r2SCAN gives Sr₂Pt₂Zn (No. 71) an elastic tensor component C11 of 126 GPa, an elastic tensor component C12 of 64.0 GPa, an elastic tensor component C13 of 44.7 GPa, an elastic tensor component C22 of 132 GPa, an elastic tensor component C23 of 40.1 GPa and an elastic tensor component C33 of 105 GPa.

r2SCAN+rVV10 predicts that RbFeSe2 (C2/c) has an elastic tensor component C11 of 33.0 GPa, an elastic tensor component C12 of 13.1 GPa, an elastic tensor component C13 of 14.0 GPa, an elastic tensor component C22 of 31.9 GPa, an elastic tensor component C23 of 7.8 GPa and an elastic tensor component C33 of 60.1 GPa.

r2SCAN gives Ni₂PdCu (No. 123) an elastic tensor component C11 of 250 GPa, an elastic tensor component C12 of 169 GPa, an elastic tensor component C13 of 156 GPa, an elastic tensor component C33 of 237 GPa, an elastic tensor component C44 of 106 GPa and an elastic tensor component C66 of 113 GPa.

r2SCAN predicts that Ti₃Ge (No. 63) has an elastic tensor component C44 of 59.1 GPa, an elastic tensor component C55 of 89.3 GPa and an elastic tensor component C66 of 57.9 GPa.

r2SCAN gives Ba₄Ag₂Ga (No. 166) an elastic tensor component C11 of 36.2 GPa, an elastic tensor component C12 of 12.8 GPa, an elastic tensor component C13 of 11.8 GPa, an elastic tensor component C33 of 35.5 GPa, an elastic tensor component C44 of 12.7 GPa and an elastic tensor component C14 of 2.7 GPa.

r2SCAN+rVV10 predicts that Cs5RbI6 (C2/m) has an elastic tensor component C46 of 5.7 GPa.

r2SCAN gives RbVO(SO4)2 (P212121) an elastic tensor component C44 of 11.6 GPa, an elastic tensor component C55 of 26.7 GPa and an elastic tensor component C66 of 19.5 GPa.

r2SCAN gives Ba₈Sr₆Ni (No. 148) an elastic tensor component C15 of 3.2 GPa.